monoclinic Ti₅TaC₆ in C2/m, no. 12
functional: r²SCAN
net moment: 0.00 μB/atom